[r2SCAN meta-GGA] TeZr3 in No. 82: plasma energy ħω_p = 1.36 eV, root-mean-square Fermi velocity = 1.55 ×10⁵ m/s, λ × ρ0 = 44.4 ×10⁻¹⁶ Ω m², minimum plasma frequency = 1.20 eV, largest principal plasma frequency = 1.44 eV, ρλ product along the best axis = 40.8 ×10⁻¹⁶ Ω m²
[r2SCAN meta-GGA] LaYSc2 in Fm-3m: plasma energy ħω_p = 3.71 eV, root-mean-square Fermi velocity = 3.69 ×10⁵ m/s, λ × ρ0 = 13.5 ×10⁻¹⁶ Ω m²
[r2SCAN meta-GGA] Ag3PtF8 in C222: plasma energy ħω_p = 0.79 eV, root-mean-square Fermi velocity = 0.85 ×10⁵ m/s, λ × ρ0 = 85.0 ×10⁻¹⁶ Ω m², minimum plasma frequency = 0.21 eV, largest principal plasma frequency = 1.06 eV, ρλ product along the best axis = 45.8 ×10⁻¹⁶ Ω m²
[r²SCAN+U] Mn2CrO6 in P-31m: plasma energy ħω_p = 1.58 eV, root-mean-square Fermi velocity = 1.87 ×10⁵ m/s, λ × ρ0 = 38.4 ×10⁻¹⁶ Ω m², minimum plasma frequency = 1.42 eV, largest principal plasma frequency = 1.86 eV, ρλ product along the best axis = 29.4 ×10⁻¹⁶ Ω m²
[r2SCAN meta-GGA] NbNi15Al4 in P4/mmm: plasma energy ħω_p = 2.56 eV, root-mean-square Fermi velocity = 2.52 ×10⁵ m/s, λ × ρ0 = 23.5 ×10⁻¹⁶ Ω m², minimum plasma frequency = 1.75 eV, largest principal plasma frequency = 2.88 eV, ρλ product along the best axis = 18.2 ×10⁻¹⁶ Ω m²
[r2SCAN meta-GGA] Ba3In3Pt2 in No. 63: plasma energy ħω_p = 2.77 eV, root-mean-square Fermi velocity = 3.70 ×10⁵ m/s, λ × ρ0 = 25.4 ×10⁻¹⁶ Ω m², minimum plasma frequency = 1.85 eV, largest principal plasma frequency = 3.70 eV, ρλ product along the best axis = 14.3 ×10⁻¹⁶ Ω m²
[r2SCAN meta-GGA] AlCu4Ti in No. 65: plasma energy ħω_p = 3.66 eV, root-mean-square Fermi velocity = 4.58 ×10⁵ m/s, λ × ρ0 = 18.3 ×10⁻¹⁶ Ω m², minimum plasma frequency = 2.99 eV, largest principal plasma frequency = 3.99 eV, ρλ product along the best axis = 15.6 ×10⁻¹⁶ Ω m²
[r2SCAN meta-GGA] PtRh in No. 123: plasma energy ħω_p = 8.93 eV, root-mean-square Fermi velocity = 5.13 ×10⁵ m/s, λ × ρ0 = 3.41 ×10⁻¹⁶ Ω m², minimum plasma frequency = 8.84 eV, largest principal plasma frequency = 9.10 eV, ρλ product along the best axis = 3.35 ×10⁻¹⁶ Ω m²